| Compound | Symmetry | System | Functional | Remark | Result |
|---|---|---|---|---|---|
| hexagonal Al1 La3 Mg1 S7 | P6_3, No. 173 | electrons | HSE06 with spin–orbit coupling | - | thermoelectric power (TEP) at room temperature with doping of 1e+18 per cubic centimetre -517 μV K⁻¹; thermoelectric power (TEP) at room temperature with doping of 1e+19 per cubic centimetre -321 μV K⁻¹; thermoelectric power (TEP) at room temperature with doping of 1e+20 per cubic centimetre -142 μV K⁻¹ |
| monoclinic NaBr·2H2O | P2_1/c, No. 14 | holes | r²SCAN with spin–orbit coupling | The holes are so heavy that they may hop rather than move in bands, which the calculation assumes | thermoelectric power (TEP) at room temperature with doping of 1e+18 per cubic centimetre 744 μV K⁻¹; thermoelectric power (TEP) at room temperature with doping of 1e+19 per cubic centimetre 546 μV K⁻¹; thermoelectric power (TEP) at room temperature with doping of 1e+20 per cubic centimetre 348 μV K⁻¹; thermoelectric power (TEP) at room temperature with doping of 1e+21 per cubic centimetre 150 μV K⁻¹ |